First-principles data

## La2PdSi3 (space group Fmmm)
DFT-r2SCAN results
ħω_p (intraband, unscreened): 2.57 eV
lowest of the three principal unscreened plasma energies: 2.48 eV
lowest plasmon excitation energy: 14.05 eV
solar absorptance of an opaque sample: 52 %
light transmittance τ_v of a 10 nm layer: 28 %
bandwidth of hyperbolic dispersion: 0.00 eV

## MgGa2Br4 (space group C2/m)
r2SCAN+rVV10 results
exfoliation energy per unit area: 15.4 meV/Å²
E_exf: 79 meV per atom
single-layer ionization energy (IE): 6.12 eV
electron affinity (EA) of a single layer: 3.24 eV

## Pd2PtFe5 (space group Cmmm)
DFT-PBEsol results
net magnetization: 1.84 μB per atom

## Au8In3Ga2 (space group C2/m)
DFT-r2SCAN results
Ga-site V_zz: 3.08 ×10²¹ V/m²
gallium electric field gradient (EFG) asymmetry parameter: 0.47
abs(C_Q) for Ga: 12.7 MHz
highest NQR transition frequency for Ga: 6.60 MHz

## ordered Sc3Se0.5S1.5 (space group P2_1/m)
DFT-r2SCAN results
resistivity–mean free path product along the worst axis: 52.1 ×10⁻¹⁶ Ω m²
spin polarization of the current: 7 %

## Co4NiSi10 (space group I4/mmm)
DFT-PBEsol results
density of states N(E) averaged over approximately E_F ± 0.4 eV: 0.296 states/eV per atom

## V3Ru4Ga (space group Pmmm), Mössbauer hyperfine parameters of 99Ru
DFT-r2SCAN results
mean isomer shift δ with respect to metallic ruthenium: -0.10 mm/s

## AuZr4N3 (space group P6_3/mmc)
DFT-r2SCAN results
bandwidth of hyperbolic dispersion: 0.00 eV
average imaginary part of the interband relative permittivity (800–2500 nm): 53

## Pm-3n Nb3Au(100) deposited on P6_222 NbGe2(10-11)
r2SCAN+rVV10 results
ideal work of separation (W_sep): 3.85 J/m2
shortest distance across the interface: 2.53 Å
Φ(Nb3Au) − Φ(NbGe2): -0.68 eV

## ordered BeTe0.5Se0.5 (space group P-4m2)
DFT-r2SCAN results
bulk modulus B: 68 GPa

## MgP (space group P4_2/mnm)
DFT-r2SCAN results
√⟨u_c²⟩ of Mg at 298 K: 0.091 Å
r.m.s. amplitude of thermal vibration of Mg transverse to the c-axis at T = 298 K: 0.109 Å
√⟨u_c²⟩ of P at 298 K: 0.097 Å
r.m.s. amplitude of thermal vibration of P transverse to the c-axis at T = 298 K: 0.097 Å

## Cr(110)/anti-CdI2-structured Ta2C(01−12)
r2SCAN+rVV10 results
Young–Dupré contact angle: 73.7 °
interfacial spacing d: 2.01 Å